Simulation summary

Within r²SCAN, Cu2MnInS4 [I-42m] is found to have an interband ε2 (0.5 eV) of 16, an interband ε2 (0.75 eV) of 6.3, an interband ε2 (1 eV) of 2.2, an interband ε2 (1.25 eV) of 0.81, an interband ε2 (1.5 eV) of 0.51 and an interband ε2 (2 eV) of 0.60.
SrCu2O3 [Pmmn] (+1.6% biaxial strain parallel to (010)) was studied in r²SCAN, where its density of states within about 0.4 eV of the Fermi level equals 0.295 states/eV per atom.
GaTeI7 [Pc] was studied in r2SCAN+rVV10, where its field gradient Vzz (Ga) equals -1.06 ×10²¹ V/m², its field gradient's asymmetry (Ga) equals 0.50, its quadrupole coupling size (Ga) equals 4.38 MHz, its highest NQR line (Ga) equals 2.28 MHz, its field gradient Vzz (Te) equals -21.6 ×10²¹ V/m² and its field gradient's asymmetry (Te) equals 0.38.
Within r²SCAN, Ni2SiP3 [P21] is found to have a net magnetic moment of 0.00 μB per atom.
Within mBEEF, K2IBr3 [C2/m] is found to have a mean electron effective mass of 1.20 electron masses.
Within r2SCAN + SOC, Ba2SnF8 [C2/m] is found to have a valence spin splitting of 0.00 meV, a valence spin splitting coefficient α of 0.00 eV Å, a conduction spin splitting of 0.00 meV and a conduction spin splitting coefficient α of 0.00 eV Å.
Within r2SCAN + SOC, holes in GaGeAsS [P3m1] (remark: The undoped crystal's own electrons and holes change the coefficient by 10 μV/K or more up to 10¹⁸ per cm³ at 900 K, and the second set's often at heavier doping and lower temperature too. Those values hang on the gap, and on giving electrons and holes the same relaxation time. r2SCAN usually makes a gap too narrow. HSE06 gives these bands a gap of 1.50 eV) is found to have a Seebeck coefficient at 300 K (doping 1e+18 per cm³) of 455 μV/K, a Seebeck coefficient at 300 K (doping 1e+19 per cm³) of 262 μV/K, a Seebeck coefficient at 300 K (doping 1e+20 per cm³) of 95 μV/K and a Seebeck coefficient at 300 K (doping 1e+21 per cm³) of 25 μV/K.
Within r²SCAN, Sc3Ir2PdSn3 [P-62m] is found to have a plasma energy of 2.3 eV, a root mean square Fermi speed of 0.46 ×10⁶ m/s, a coupling weighted logarithmic mean phonon energy of 13 meV, a coupling weighted root mean square phonon energy of 17 meV, a lambda times mean square phonon energy of 56 meV² and a phonon energy below which half of lambda lies of 14 meV.
Within r2SCAN with HSE06 band edges, Bi vacancy in DyBi2O4I [P4/mmm] (remark: further charges may be stable) is found to have a unpaired electrons (charge +1) of 2, a unpaired electrons (charge -2) of 1 and a unpaired electrons (charge -3) of 0.00.
Within r²SCAN, BiCu16Ga8Al7Te32(1 1 1) [P-4] (remark: may be polar) is found to have a surface energy of 0.49 J/m².
MgPtIn [P-62m] was studied in r²SCAN, where its mean Bader basin volume (Mg) equals 6.3 Å³, its mean Bader basin volume (Pt) equals 30.2 Å³ and its mean Bader basin volume (In) equals 20.6 Å³.
PdB2O4 [I-42d] was studied in r²SCAN, where its highest polar longitudinal frequency equals 1181 cm-1.
RbCuUS3 [Cmcm] was studied in r²SCAN, where its mean Bader charge (Rb) equals 0.84 e, its mean Bader charge (Cu) equals 0.45 e, its mean Bader charge (U) equals 2.08 e and its mean Bader charge (S) equals -1.12 e.
Within r²SCAN, Hf4Fe [I4/m] (external pressure of 6 GPa) is found to have a lowest optical phonon at the zone centre (negative if imaginary) of 40.63 cm⁻¹.
Within r²SCAN, Ba6Pd2AgAu [R3] is found to have a field gradient Vzz (Ag) of -1.63 ×10²¹ V/m² and a field gradient's asymmetry (Ag) of 0.00.
Pb6MoW3O18 [R3] was studied in r²SCAN (remark: doubtful), where its mean electron effective mass equals 3.34 electron masses.
caustic potash (KOH) [P21/c] was studied in B3LYP, where its theoretical band gap equals 5.63 eV.
Within r²SCAN, BaNiRhP2 [I-4m2] is found to have a nearest neighbours (Ni–P) of 2.30 Å, a nearest neighbours (Rh–P) of 2.30 Å and a nearest neighbours (Ba–P) of 3.39 Å.
The oxygen vacancy in Y4Al4O11 [P1] (at (0.22, 0.84, 0.71), Wyckoff 1a) was studied in DD-RSH-CAM (remark: The perfect crystal gains by a distortion that a defect or a carrier set off in another calculation, so it is probably unstable at 0 K, and these numbers are for the undistorted form), where its transition level above valence band (-1/-2) equals 2.83 eV and its transition level below conduction band (-1/-2) equals 0.60 eV.
Within r2SCAN+rVV10, ZnAl2Te3Se [P1] is found to have an elastic constant (C24) of 3.4 GPa, an elastic constant (C25) of 0.3 GPa, an elastic constant (C26) of 2.7 GPa, an elastic constant (C34) of 2.9 GPa, an elastic constant (C35) of -3.8 GPa and an elastic constant (C36) of 0.2 GPa.
Within HSE06+D3(BJ), PS2 [C2/m] is found to have a theoretical band gap of 1.27 eV.
Mg17PdGa11 [Cm] was studied in r²SCAN, where its mean Bader charge (Mg) equals 1.39 e, its mean Bader charge (Pd) equals -3.14 e and its mean Bader charge (Ga) equals -1.87 e.
Na2Ba2UO2S4 [P-1] was studied in HSE, where its theoretical band gap equals 2.56 eV.
ZrIrP [P21/m] was studied in r²SCAN, where its formation energy equals -1.24 eV per atom.